First-principles data

Task: estimate the PET-MAD-S 1.6 (machine-learned potential) result for BiSbTe$_{3}$ in Cc, no. 9.
Answer: unit cell volume (20 atoms) 708.6 Å³ and volume per atom 35.43 Å³

Q: What does r²SCAN give for Pt$_{3}$Ni$_{2}$Ca in P6/mmm, no. 191?
A: The unit cell volume (6 atoms) is 98.34 Å³ and the volume per atom is 16.39 Å³.

Q: What does LDA give for Hf2ZrSeTe5 in P3m1?
A: The unit cell volume (9 atoms) is 240.4 Å³.

Q: What does GGA-PBEsol give for Hg$_{2}$PtPd$_{2}$O$_{8}$ in C2/m, no. 12?
A: The unit cell volume (26 atoms) is 337.6 Å³.

Task: estimate the r²SCAN result for ZrTi3Co2Ni2Ge4 in Pm.
Answer: unit cell volume 169.3 Å³ and number of formula units Z 1

Q: What does r²SCAN give for WV$_{9}$ in P2$_{1}$/m, no. 11?
A: The unit cell volume (20 atoms) is 270.2 Å³ and the volume per atom is 13.51 Å³.

Q: What does GGA-PBEsol give for Y$_{2}$OS$_{2}$ in P2$_{1}$/c, no. 14?
A: The unit cell volume (20 atoms) is 372.9 Å³.

Q: What does HSE give for In$_{3}$ScY$_{2}$Se$_{6}$ in C2/m, no. 12?
A: The unit cell volume (Z = 2) is 663.7 Å³.

Task: estimate the PET-MAD-S 1.6 (machine-learned potential) result for hafnium monocarbide in P6$_{3}$/mmc, no. 194.
Answer: unit cell volume (4 atoms) 59.68 Å³

Q: What does r²SCAN give for ScMg5 in P4/mmm?
A: The unit cell volume (6 atoms) is 136.7 Å³.

Q: What does r2SCAN+rVV10 give for thorium monosilicide in Fm$\bar{3}$m, no. 225?
A: The unit cell volume (Z = 4) is 219.7 Å³.

Q: What does GGA-PBEsol give for Na4Ga4As3P in P1?
A: The unit cell volume is 270.6 Å³, the number of formula units Z is 1 and the volume per atom is 22.55 Å³.

Task: estimate the r²SCAN result for Zn4P2BrCl in I-4.
Answer: unit cell volume 361.5 Å³ and number of formula units Z 2

Task: estimate the r2SCAN+rVV10 result for Cs2TaNiSe4 in C2/c.
Answer: unit cell volume (32 atoms) 1045 Å³

Q: What does r2SCAN+rVV10 give for TiSBr in Pmmn?
A: The unit cell volume is 130.6 Å³ and the number of formula units Z is 2.

Task: estimate the GGA-PBEsol result for stannite Cu2CdSnS4 in I-42m.
Answer: unit cell volume 332.2 Å³, number of atoms in the cell 16 and volume per atom 20.76 Å³

Task: estimate the GGA-PBE result for AlInO$_{3}$ in C2/m, no. 12.
Answer: unit cell volume (Z = 4) 244.0 Å³ and volume per atom 12.20 Å³

Q: What does r2SCAN+U give for VNaCl$_{3}$ in Pnma, no. 62?
A: The unit cell volume (20 atoms) is 424.6 Å³.

Task: estimate the GGA-PBE result for ThCr2Si2-type Pd$_{2}$LaAs$_{2}$.
Answer: unit cell volume (10 atoms) 199.0 Å³

Q: What does HSE06+D3 give for SrAg2GeS4 in I222?
A: The unit cell volume is 343.0 Å³, the number of formula units Z is 2 and the volume per atom is 21.44 Å³.

Q: What does r²SCAN give for AgPd$_{6}$La in P4/mmm, no. 123?
A: The unit cell volume is 136.0 Å³ and the number of formula units Z is 1.

Task: estimate the BEEF-vdW result for Ru$_{3}$Al$_{3}$Ti$_{2}$ in R$\bar{3}$m, no. 166.
Answer: unit cell volume (hexagonal axes) 718.5 Å³ and number of formula units Z 6

Task: estimate the r²SCAN result for Ni$_{5}$LaH$_{7}$ in P6$_{3}$mc, no. 186.
Answer: unit cell volume 211.9 Å³ and number of formula units Z 2

Q: What does HSE give for Zr$_{3}$SeS in Cmcm, no. 63?
A: The unit cell volume (Z = 4) is 417.9 Å³ and the volume per atom is 20.90 Å³.